First-principles data

compound  symmetry  method  volume-specific absorption cross-section σ_abs/V of a small sphere in H₂O (400–700 nm) [μm²/μm³]  volume-specific absorption cross-section σ_abs/V of a small sphere in H₂O (700–1350 nm) [μm²/μm³]
MgGa6Al  P4/mmm  r2SCAN  6.5  3.0
La8Ga2Si  C2/m  r2SCAN  14  4.1